When Th(AsO4)Cl (C2/m) is calculated with DFT-r2SCAN, the 6d-projected electron count per Th site in the occupied bands is 1.4, the thorium 6d band centre (filled states only, valence band top at zero) is -3.31 eV, the 5f-projected electron count per Th site in the occupied bands is 0.6, the thorium 5f band centre (filled states only, valence band top at zero) is -2.21 eV, the 4s-projected electron count per As site in the occupied bands is 0.5 and the arsenic 4s band centre (filled states only, valence band top at zero) is -8.57 eV.

When ZnPd8La3 (R3m, rhombohedral) is calculated with DFT-r2SCAN, the 5d-projected electron count per La site in the occupied bands is 2.1, the centroid of the occupied La 5d PDOS (EF = 0) is -2.88 eV, the 4f-projected electron count per La site in the occupied bands is 0.2, the centroid of the occupied La 4f PDOS (EF = 0) is -2.43 eV, the 4d-projected electron count per Pd site in the occupied bands is 9.3 and the centroid of the occupied Pd 4d PDOS (EF = 0) is -3.05 eV.

We ran DFT-r2SCAN on Ti3Nb3Sb2 (Pmm2) and found that its 3d-projected electron count per Ti site in the occupied bands is 3.0, its centroid of the occupied Ti 3d PDOS (EF = 0) is -1.30 eV, its 4d-projected electron count per Nb site in the occupied bands is 4.5, its centroid of the occupied Nb 4d PDOS (EF = 0) is -1.86 eV, its 5s-projected electron count per Sb site in the occupied bands is 1.4 and its centroid of the occupied Sb 5s PDOS (EF = 0) is -10.58 eV.

When Sm2NdNa3S6 (C2/m, monoclinic) is calculated with DFT-r2SCAN, the 5d-projected electron count per Nd site in the occupied bands is 1.8, the 5d-projected electron count per Sm site in the occupied bands is 1.8, the 3p-projected electron count per S site in the occupied bands is 4.9 and the sulfur 3p band centre (filled states only, valence band top at zero) is -1.35 eV.

We ran DFT-r2SCAN on AuMoV (C2/m, monoclinic) and found that its 3d-projected electron count per V site in the occupied bands is 3.9, its centroid of the occupied V 3d PDOS (EF = 0) is -1.51 eV, its 4d-projected electron count per Mo site in the occupied bands is 5.2, its centroid of the occupied Mo 4d PDOS (EF = 0) is -2.55 eV, its 5d-projected electron count per Au site in the occupied bands is 9.7 and its centroid of the occupied Au 5d PDOS (EF = 0) is -4.95 eV.

We ran DFT-r2SCAN on ZrPdZnIn (F-43m) and found that its 5s-projected electron count per In site in the occupied bands is 1.2, its centroid of the occupied In 5s PDOS (EF = 0) is -7.02 eV, its 5p-projected electron count per In site in the occupied bands is 2.8 and its centroid of the occupied In 5p PDOS (EF = 0) is -3.54 eV.

When Hf2ON2 (P1) is calculated with DFT-r2SCAN, the 5d-projected electron count per Hf site in the occupied bands is 1.9, the hafnium 5d band centre (filled states only, valence band top at zero) is -3.53 eV, the 2p-projected electron count per O site in the occupied bands is 4.9, the oxygen 2p band centre (filled states only, valence band top at zero) is -4.51 eV, the 2p-projected electron count per N site in the occupied bands is 4.2 and the nitrogen 2p band centre (filled states only, valence band top at zero) is -2.31 eV.

When SnZn4Ni15 (P4/mmm, tetragonal) is calculated with DFT-r2SCAN, the 5p-projected electron count per Sn site in the occupied bands is 3.0 and the centroid of the occupied Sn 5p PDOS (EF = 0) is -4.68 eV.

We ran DFT-r2SCAN on Al2Au4MgSr (R-3m, rhombohedral) and found that its 5d-projected electron count per Au site in the occupied bands is 9.7, its centroid of the occupied Au 5d PDOS (EF = 0) is -5.21 eV, its 3p-projected electron count per Al site in the occupied bands is 2.7 and its centroid of the occupied Al 3p PDOS (EF = 0) is -3.55 eV.

We ran DFT-r2SCAN on Sn4Zn3RhBa2 (P-4m2, tetragonal) and found that its 5s-projected electron count per Sn site in the occupied bands is 1.7, its centroid of the occupied Sn 5s PDOS (EF = 0) is -7.38 eV, its 5p-projected electron count per Sn site in the occupied bands is 3.4 and its centroid of the occupied Sn 5p PDOS (EF = 0) is -2.61 eV.

We ran r2SCAN+rVV10 on C8H17B10NO (P21) and found that its 2p-projected electron count per O site in the occupied bands is 4.8, its oxygen 2p band centre (filled states only, valence band top at zero) is -2.76 eV, its 2p-projected electron count per N site in the occupied bands is 3.6 and its nitrogen 2p band centre (filled states only, valence band top at zero) is -3.31 eV.

When Ni8La2P (Amm2, orthorhombic) is calculated with DFT-r2SCAN, the 5d-projected electron count per La site in the occupied bands is 2.5, the centroid of the occupied La 5d PDOS (EF = 0) is -2.89 eV, the 4f-projected electron count per La site in the occupied bands is 0.3, the centroid of the occupied La 4f PDOS (EF = 0) is -1.85 eV, the 3d-projected electron count per Ni site in the occupied bands is 8.9 and the centroid of the occupied Ni 3d PDOS (EF = 0) is -1.90 eV.

We ran DFT-r2SCAN on CuTi2As3 (P-4m2, tetragonal) and found that its 3d-projected electron count per Ti site in the occupied bands is 2.9, its centroid of the occupied Ti 3d PDOS (EF = 0) is -2.08 eV, its 3d-projected electron count per Cu site in the occupied bands is 9.7, its centroid of the occupied Cu 3d PDOS (EF = 0) is -3.31 eV, its 4s-projected electron count per As site in the occupied bands is 1.7 and its centroid of the occupied As 4s PDOS (EF = 0) is -11.12 eV.

When PtGeAs (P21/c, monoclinic) is calculated with DFT-r2SCAN, the 5d-projected electron count per Pt site in the occupied bands is 8.8, the platinum 5d band centre (filled states only, valence band top at zero) is -4.42 eV, the 4s-projected electron count per Ge site in the occupied bands is 1.5, the germanium 4s band centre (filled states only, valence band top at zero) is -8.73 eV, the 4p-projected electron count per Ge site in the occupied bands is 2.6 and the germanium 4p band centre (filled states only, valence band top at zero) is -3.90 eV.

When C17H10F4N2 (P-1) is calculated with r2SCAN+rVV10, the 2p-projected electron count per C site in the occupied bands is 2.6, the carbon 2p band centre (filled states only, valence band top at zero) is -5.60 eV, the 1s-projected electron count per H site in the occupied bands is 0.7, the hydrogen 1s band centre (filled states only, valence band top at zero) is -6.16 eV, the 2p-projected electron count per N site in the occupied bands is 3.2 and the nitrogen 2p band centre (filled states only, valence band top at zero) is -5.54 eV.

When KBaPb4 (F-43m) is calculated with DFT-r2SCAN, the 6p-projected electron count per Pb site in the occupied bands is 2.7 and the centroid of the occupied Pb 6p PDOS (EF = 0) is -1.95 eV.

We ran r2SCAN+rVV10 on Tl2PuBr6 (P-31m) and found that its 4p-projected electron count per Br site in the occupied bands is 5.2 and its bromine 4p band centre (filled states only, valence band top at zero) is -1.91 eV.

When WSeS (tungsten sulfoselenide) (P-3m1, trigonal) is calculated with r2SCAN+rVV10, the 5d-projected electron count per W site in the occupied bands is 4.9, the tungsten 5d band centre (filled states only, valence band top at zero) is -3.69 eV, the 4p-projected electron count per Se site in the occupied bands is 4.2, the selenium 4p band centre (filled states only, valence band top at zero) is -4.08 eV, the 3p-projected electron count per S site in the occupied bands is 4.3 and the sulfur 3p band centre (filled states only, valence band top at zero) is -4.18 eV.

When BaNi10P6 (Cmce) is calculated with DFT-r2SCAN, the 5p-projected electron count per Ba site in the occupied bands is 6.0, the centroid of the occupied Ba 5p PDOS (EF = 0) is -13.19 eV, the 3d-projected electron count per Ni site in the occupied bands is 8.9, the centroid of the occupied Ni 3d PDOS (EF = 0) is -2.49 eV, the 3p-projected electron count per P site in the occupied bands is 3.9 and the centroid of the occupied P 3p PDOS (EF = 0) is -5.02 eV.

We ran DFT-r2SCAN on Mo2TaB4 (Immm, orthorhombic) and found that its 5d-projected electron count per Ta site in the occupied bands is 3.9, its centroid of the occupied Ta 5d PDOS (EF = 0) is -4.87 eV, its 4d-projected electron count per Mo site in the occupied bands is 5.1, its centroid of the occupied Mo 4d PDOS (EF = 0) is -3.80 eV, its 2p-projected electron count per B site in the occupied bands is 2.5 and its centroid of the occupied B 2p PDOS (EF = 0) is -5.98 eV.

When BaNbAs (P4/nmm) is calculated with r2SCAN+rVV10, the 4p-projected electron count per As site in the occupied bands is 4.2 and the centroid of the occupied As 4p PDOS (EF = 0) is -3.30 eV.

We ran DFT-r2SCAN on Ta2Ag2SrO7 (Immm, orthorhombic) and found that its 4d-projected electron count per Ag site in the occupied bands is 9.9, its silver 4d band centre (filled states only, valence band top at zero) is -1.96 eV, its 5d-projected electron count per Ta site in the occupied bands is 2.3, its tantalum 5d band centre (filled states only, valence band top at zero) is -4.11 eV, its 2p-projected electron count per O site in the occupied bands is 5.0 and its oxygen 2p band centre (filled states only, valence band top at zero) is -2.73 eV.

We ran r2SCAN+rVV10 on GeNbS3 (Pnma, orthorhombic) and found that its 4s-projected electron count per Ge site in the occupied bands is 1.7, its centroid of the occupied Ge 4s PDOS (EF = 0) is -7.14 eV, its 4p-projected electron count per Ge site in the occupied bands is 1.9, its 4d-projected electron count per Nb site in the occupied bands is 3.9, its 3p-projected electron count per S site in the occupied bands is 4.4 and its centroid of the occupied S 3p PDOS (EF = 0) is -3.66 eV.